crystal  symmetry  functional  remark  result
ZrTi2N2O  I4mm  PET-OMAD-S (machine-learned potential)  -  cell volume V (12 atoms) 123.7 Å³
Ti2I3Br  Pmn21  r²SCAN+U+rVV10  -  unit cell volume (12 atoms) 396.0 Å³; volume per atom 33.00 Å³
Zn5S4Te  R3m  DFT (r2SCAN)  -  unit-cell volume (hexagonal axes) 637.5 Å³; number of formula units Z 3
LaCu2P2  I4/mmm  SevenNet-l3i5 (machine-learned potential)  -  conventional cell volume 173.9 Å³; number of formula units Z 2
AgIrS2  P-3m1  TM  -  unit-cell volume (4 atoms) 68.60 Å³; volume per atom 17.15 Å³
CuPd4O5  Cccm  r²SCAN+U  -  volume of the conventional unit cell 485.2 Å³; number of formula units Z 4; volume per atom 12.13 Å³
Ac3As2Se  Immm  r²SCAN+rVV10  -  cell volume V (Z = 2) 388.3 Å³
3C-SiC  F-43m  PET-MAD-S 1.6 (machine-learned potential)  -  conventional cell volume (Z = 4) 82.76 Å³; volume per atom 10.34 Å³
Pt2B  Pnnm  rev-vdW-DF2  -  volume of the conventional unit cell (6 atoms) 78.96 Å³
BaAl2Cd2  I4/mmm  DFT (PBEsol)  -  volume of the unit cell (Z = 2) 248.9 Å³
GdN  Fm-3m  r²SCANh  -  volume of the conventional unit cell 123.2 Å³; number of atoms in the cell 8; volume per atom 15.40 Å³
ZrTiPd  P4/nmm  EAM (force field)  doubtful: it relaxed to a cell whose proportions differ from the given one's by over 8%  cell volume (Z = 2) 114.0 Å³; volume per atom 19.01 Å³
magnesium telluride  P6422  DFT (PBEsol)  -  cell volume (Z = 3) 176.5 Å³
rock-salt lithium chloride  -  DFT (PBEsol)  -  cell volume 130.5 Å³; number of formula units Z 4
Zr4Al3  P6/mmm  EAM (force field)  doubtful: it relaxed to a cell whose proportions differ from the given one's by over 8%  unit cell volume 143.4 Å³; number of atoms in the cell 7
TiIrCuAl  F-43m  r²SCAN+rVV10  -  unit cell volume 220.9 Å³; number of formula units Z 4
AgCdInSe3  Cm  hybrid DFT (HSE06)  -  unit cell volume 342.9 Å³; number of atoms in the cell 12
lutetium triiodide  P63/m  HSE06+D3  -  volume of the conventional unit cell (Z = 2) 373.9 Å³
MgV2O3  P-3m1  r²SCAN+U  -  conventional cell volume 58.74 Å³; number of formula units Z 1; volume per atom 9.790 Å³
Er8Co23PdB16  Fmmm  DFT (r2SCAN)  -  cell volume (Z = 4) 2052 Å³
V2NbCu3  P4/mmm  SevenNet-0 (machine-learned potential)  -  unit cell volume 81.56 Å³; number of formula units Z 1; volume per atom 13.59 Å³
La4Y4SnGe3O2  Amm2  MACE-MPA-0 (machine-learned potential)  -  unit-cell volume (28 atoms) 704.9 Å³; volume per atom 25.17 Å³
MgCdSe2  P3m1  DFT-LDA  -  volume of the conventional unit cell 211.0 Å³; number of formula units Z 2; volume per atom 26.37 Å³
α-PbO2-type germanium oxide  Pbcn  DFT (r2SCAN)  -  volume of the unit cell (Z = 4) 109.6 Å³
Na3Li3Fe2F12  Ia-3d  r²SCAN+U  -  unit cell volume 1866 Å³; number of atoms in the cell 160; volume per atom 11.66 Å³
CdPb2Sn3Te5S  P1  DFT (PBEsol)  -  conventional cell volume (12 atoms) 358.5 Å³; volume per atom 29.88 Å³
L12 ScAl3  Pm-3m  rVV10  -  unit cell volume 68.76 Å³; number of formula units Z 1
LaFe5  P6/mmm  DFT (r2SCAN)  -  cell volume V 95.82 Å³; number of atoms in the cell 6; volume per atom 15.97 Å³
bismuth oxyselenide  I4/mmm  PET-OMat-S (machine-learned potential)  -  conventional cell volume (10 atoms) 190.6 Å³; volume per atom 19.06 Å³
LaGaSe2  R-3m  DFT-LDA  -  conventional cell volume (hexagonal axes) 327.0 Å³; number of atoms in the cell 12
Ti6RhPd  Pm-3  optB88-vdW  -  unit cell volume (8 atoms) 126.6 Å³
rhombohedral perovskite lanthanum aluminum oxide  -  HSEsol  -  unit cell volume (hexagonal axes, Z = 6) 318.3 Å³